DFT results

half-Heusler CoHfSb, at a temperature of 300 K / r²SCAN / median phonon mean free path for heat conduction 63 nm / median group velocity of heat-carrying phonons 2.7 km/s / median τ of heat-carrying phonons 21 ps
BaHgIn (P63/mmc) / HSE / computed band-gap energy 0.0 eV
BSeF (Pm) / r²SCAN+rVV10 / E_exf 13.5 meV/Å² / energy cost per atom of exfoliating a layer 35 meV/atom / exfoliation energy relative to a lower-energy bulk stacking 16.0 meV/Å² / monolayer ionization energy 6.83 eV / monolayer electron affinity 3.00 eV
BO9P2PbZn (P-1) / HSE / magnitude of the largest O magnetic moment within atomic spheres 0.60 μB